* GeO2 (P42/mnm), Sn migration by the vacancy mechanism, rutile, on Ge's site, paired with a vacancy of Ge, charge -4: HSE06 hybrid DFT migration barrier (along [0 0 1]) 2.97 eV, top of the highest hop in which the guest moves 2.97 eV
* HfTa2C3 (P-3m1): DFT (PBEsol) (remark: without LO-TO splitting) top optical phonon 710 cm⁻¹
* La6MoO12 (R-3): r2SCAN meta-GGA electron mass (in the ab plane) 20 m_e, electron mass (along c) 10 m_e
* Mg3MnSe4 (Pmn21): r2SCAN+rVV10 energy above hull 29 meV/atom, cohesive energy 3.77 eV/atom, density 3.57 g/cm³
* Cu2HgGeS2Te2 (Fmm2), Zn_Cu defect, 1/8 substitution: HSE03 density of states within about 0.4 eV of the Fermi level 0.128 states/eV per atom
* Cu4Al (P213): r2SCAN meta-GGA superconducting temperature at other mu star (0.10) 0.00 K, superconducting temperature at other mu star (0.16) 0.00 K
* Fe2MnNi5 (Pmmm): SevenNet-0 (machine-learned potential) volume 11.2 Å³ per atom
* MoAl2 (Cmmm): PET-OMat-S (machine-learned potential) volume 15.3 Å³ per atom